rVV10 predicts that PbZnSSe (P6_3mc) (pressure: 2 GPa) has a minimum optical phonon frequency ω_min at the Γ point (imaginary modes negative) of 19.20 cm-1. DFT-PBEsol predicts that Ge5STe4 (C2/m) has a minimum optical phonon frequency ω_min at the Γ point (imaginary modes negative) of -99.21 cm-1. DFT-PBEsol predicts that double perovskite Ca2LaTaO6 has a minimum optical phonon frequency ω_min at the Γ point (imaginary modes negative) of -27.98 cm-1, an average ε_∞ of 4.544 and an isotropically averaged refractive index n(λ → ∞) of 2.132. DFT-HSE06 predicts that TiIr7 (Fm-3m) (+2% (001) biaxial strain) has a minimum optical phonon frequency ω_min at the Γ point (imaginary modes negative) of 97.55 cm-1. PET-OMat-S (machine-learned potential) predicts that Mg4SSe2Te (R3m) has a minimum optical phonon frequency ω_min at the Γ point (imaginary modes negative) of 32.02 cm-1. DFT-PBEsol gives PbO2 (C2/m) (+3% uniaxial strain along [010]) a minimum optical phonon frequency ω_min at the Γ point (imaginary modes negative) of 73.29 cm-1. DFT-r2SCAN gives wolframite-type ZnWO4 ([010] axis strained uniaxially by -1%) a minimum optical phonon frequency ω_min at the Γ point (imaginary modes negative) of 88.55 cm-1. HISS predicts that Ca4Pd (Pm-3m) has a minimum optical phonon frequency ω_min at the Γ point (imaginary modes negative) of 56.08 cm-1. DFT-PBEsol gives Y2Fe2CSi2 (C2/m) (pressure: 1.5 GPa) a minimum optical phonon frequency ω_min at the Γ point (imaginary modes negative) of 150.8 cm-1. GFN1-xTB (tight binding) gives TiPt2S2Se4 (P3m1) (-1.5% (0001) biaxial strain) (remark: doubtful: it relaxed to a cell whose proportions differ from the given one's by over 8%) a minimum optical phonon frequency ω_min at the Γ point (imaginary modes negative) of -50.11 cm-1. rVV10 predicts that C4H3N3 (Pc) (pressure: 6 GPa) has a minimum optical phonon frequency ω_min at the Γ point (imaginary modes negative) of 85.77 cm-1. DFT-r2SCAN predicts that CsCl-type CoSi (-2.25% (001) biaxial strain) has a minimum optical phonon frequency ω_min at the Γ point (imaginary modes negative) of 291.7 cm-1. MACE-MPA-0 (machine-learned potential) gives Nb2Fe (I4/mcm) a minimum optical phonon frequency ω_min at the Γ point (imaginary modes negative) of 98.19 cm-1. EAM (force field) gives Pt4AgTiCu4 (Pmmm) (-3% biaxial strain in the (100) plane) (remark: doubtful: it relaxed to a cell whose proportions differ from the given one's by over 8%) a minimum optical phonon frequency ω_min at the Γ point (imaginary modes negative) of 37.15 cm-1. DFT-PBEsol predicts that AuAg2Sn (P4/mmm) has a minimum optical phonon frequency ω_min at the Γ point (imaginary modes negative) of 69.07 cm-1, a phonon contribution to the basal-plane electrical resistivity at 300 K of 8.261 μΩ·cm, a phonon resistivity ρ_ph parallel to c at T = 300 K of 9.132 μΩ·cm, an electron-phonon interaction constant lambda of 0.424 and an electron mean free path at 300 K of 11.41 nm. BEEF-vdW predicts that Ca2ZnTe2S (Immm) has a minimum optical phonon frequency ω_min at the Γ point (imaginary modes negative) of -116.5 cm-1. DFT-r2SCAN gives Na3WO3F3 (R3) ([0001] axis strained uniaxially by +2.4%) a minimum optical phonon frequency ω_min at the Γ point (imaginary modes negative) of 130.1 cm-1, an average ε_∞ of 2.376, an isotropically averaged refractive index n(λ → ∞) of 1.541 and a linear birefringence (e-ray index minus o-ray index) of -0.080. PET-MAD-S 1.6 (machine-learned potential) predicts that CdHg2ZnTeS3 (Amm2) (sheared by +6.75% between the [010] and [001] axes) has a minimum optical phonon frequency ω_min at the Γ point (imaginary modes negative) of 19.39 cm-1. PET-OMat-S (machine-learned potential) predicts that HfTaMg2 (P4/mmm) has a minimum optical phonon frequency ω_min at the Γ point (imaginary modes negative) of 97.61 cm-1. vdW-DF3-opt1 gives LaInF6 (Fm-3m) a minimum optical phonon frequency ω_min at the Γ point (imaginary modes negative) of -30.33 cm-1. DFT-r2SCAN gives Mg2Si2PSb3 (C2) a minimum optical phonon frequency ω_min at the Γ point (imaginary modes negative) of 63.04 cm-1. vdW-DF3-opt1 gives RbBrF2 (R-3m) (-1.5% (0001) biaxial strain) a minimum optical phonon frequency ω_min at the Γ point (imaginary modes negative) of 77.18 cm-1. DFT-PBEsol predicts that Pt2Pd3 (I4/mmm) (+0.5% (110) biaxial strain) has a minimum optical phonon frequency ω_min at the Γ point (imaginary modes negative) of 64.94 cm-1. r2SCAN+D3(BJ) gives β-InSe ((0001) in-plane biaxial strain of +2%, no out-of-plane cell relaxation) a minimum optical phonon frequency ω_min at the Γ point (imaginary modes negative) of 14.87 cm-1. BLYP predicts that BaZrN2 (P4/nmm) (pressure: 4 GPa) has a minimum optical phonon frequency ω_min at the Γ point (imaginary modes negative) of 77.45 cm-1. DFT (LDA) predicts that bcc SF6 (pressure: 2 GPa) has a minimum optical phonon frequency ω_min at the Γ point (imaginary modes negative) of -72.32 cm-1. MACE-MPA-0 (machine-learned potential) gives MnIr2Ga4 (R-3m) a minimum optical phonon frequency ω_min at the Γ point (imaginary modes negative) of 50.04 cm-1. DFT-PBEsol gives Cd4MgSe4Te (Imm2) a minimum optical phonon frequency ω_min at the Γ point (imaginary modes negative) of 30.61 cm-1. MACE-MPA-0 (machine-learned potential) gives Ti2CoN2 (I4/mmm) a minimum optical phonon frequency ω_min at the Γ point (imaginary modes negative) of 150.4 cm-1. DFT-PBEsol gives Ag2Ni3Zn (P4/mmm) a minimum optical phonon frequency ω_min at the Γ point (imaginary modes negative) of 91.88 cm-1. PET-OMAD-S+D3(BJ) (machine-learned potential) predicts that InGa4PAs4 (R3m) (-0.75% (0001) biaxial strain) has a minimum optical phonon frequency ω_min at the Γ point (imaginary modes negative) of 33.40 cm-1. DFT-PBEsol predicts that ZnN6 (C2) ((001) in-plane biaxial strain of -2.4%, no out-of-plane cell relaxation) has a minimum optical phonon frequency ω_min at the Γ point (imaginary modes negative) of 49.73 cm-1, an average ε_∞ of 3.205 and an isotropically averaged refractive index n(λ → ∞) of 1.790.